Computed values

Pd2PtAuZn (Cmcm) was studied in r2SCAN+SOC, where its cell volume V equals 300.6 Å³ and its number of formula units Z equals 4.
Within PET-OMAD-S+D3(BJ) (machine-learned potential), GaAl4As5 (I-4) is found to have a volume of the conventional unit cell of 444.3 Å³, a number of formula units Z of 2 and a volume per atom of 22.22 Å³.
Within PET-OMat-S (machine-learned potential), TaVSi4 (P2) is found to have a unit cell volume of 248.8 Å³ and a number of atoms in the cell of 18.
Sc2In4O9 (Cm) was studied in SevenNet-0 (machine-learned potential), where its cell volume V (30 atoms) equals 370.8 Å³.